First-principles data

Task: estimate the r²SCAN result for Cr8Cu3FeSe16 in P-4m2.
Answer: net magnetization 0.6 μB per atom

Q: What does r²SCAN give for RuY5 in C2/m?
A: The rms group velocity of electrons at the Fermi energy is 2.16 10⁵ m/s, the a-axis plasma energy ħω_p is 1.59 eV, the plasma frequency ω_p along b is 2.23 eV and the ω_p (E ∥ c) is 1.68 eV.

Task: estimate the r²SCAN result for EuO8RbS2 in C2/c (for T = 600 K).
Answer: median phonon group velocity (heat-carrying modes, minimum-κ direction) 1.2 km/s and median heat-carrier lifetime in the least thermally conductive direction 3.5 ps

Task: estimate the r2SCAN+rVV10 result for Ca(NH2SO3)2·4H2O in C2/c.
Answer: 2p-projected electron count per O site in the occupied bands 5.0 and occupied O 2p band center relative to the valence band maximum -3.53 eV